Calculated properties

crystal & space group & system & method & E$_{onset}$ (α = 10 μm⁻¹) [eV] & R(589 nm) [%] & RI at 589 nm & 589 nm extinction coefficient & RI at 193 nm & 193 nm extinction coefficient & observed \\
\hline
CaPb$_{2}$O$_{5}$ & P-1 & - & DFT-r2SCAN & 2.097 & 19.94 & 2.509 & 0.473 & 1.802 & 0.678 & - \\
wurtzite-derived ZnSiN$_{2}$ & - & shear strain of +5.4% between the [100] and [010] directions & v2-sregTM & 4.861 & 15.69 & 2.312 & 0.000 & 2.879 & 1.175 & ZnSiN2 (Pna21): refractive index 2.205 (film, at 676.4 nm, along c, TE max guided mode, assumed to be n_z) \\